Simulation summary

formula	symmetry	functional	remark	result
tetragonal IrRh3	P4/mmm	LDA	doubtful: it includes the strain energy of another functional's geometry	enthalpy of formation 0.01 eV/atom
glassy Ge23Sb39Se15Te23	-	r2SCAN with HSE06's shift	a learned potential made the glass	refractive index n at λ = 1550 nm 4.928